First-principles data

tetragonal Mn4Ni15Pd (P4/mmm) / r2SCAN+SOC / spin-only saturation magnetization μ₀M_s 1.28 T